Zr2PtSb4 (space group Cmcm) by r²SCAN+rVV10 -> ΔE_f -0.7 eV atom⁻¹
B2 NdTl, ISPIN = 1 by r²SCAN -> ΔE_f -0.5 eV atom⁻¹
Ag₂HgSnSTe₃ (space group Cm) by PET-OMat-S (machine-learned potential) -> ΔE_f -0.2 eV atom⁻¹
C₁₂H₁₄Br₂N₂PdS (space group P1̄) by r²SCAN+rVV10 -> ΔE_f -0.1 eV atom⁻¹
CoCuO₄ (space group Cmmm) by LDA (remark: doubtful: it includes the strain energy of another functional's geometry) -> ΔE_f -1.0 eV atom⁻¹
Sc₃Ag₃VS₈ (space group R3̄m) by HSE06 (remark: doubtful) -> ΔE_f -1.3 eV atom⁻¹
V₆IrSi (space group Pm3̄) by r²SCAN -> ΔE_f -0.5 eV atom⁻¹
GaAsO4 (space group Cmmm) by PBEsol -> ΔE_f -1.5 eV atom⁻¹; vs lab value: GaAsO4 (P3121): formation enthalpy = -240.6 kcal/mol (298 K)